Calculated properties

r2SCAN predicts that TiPtNiMg (F-43m, No. 216) has a density of 9.323 g/cc, a mean nearest-neighbor separation of 2.662 angstrom, a cell parameter a of 6.147 angstrom and a Mg-site bond length averaged over the 12 nearest neighbours of 2.799 angstrom.

a learned potential predicts that amorphous Si17Ga13Se70 has a density of 3.733 g/cc, a number density of 32.525 atoms/nm³ and a mean coordination number (MCN) of 2.657.

r²SCAN+U gives ZnSc2GeO6 (P21/m, No. 11) a density of 5.15 g/cc.

r2SCAN predicts that Ca3Al2GeAs (Imm2) has a density of 3.13 g/cc, a ΔE vs. competing phases of 119 meV atom⁻¹, a cohesive energy per atom of 3.58 eV atom⁻¹ and a total DOS at the Fermi energy of 0.52 per eV per atom.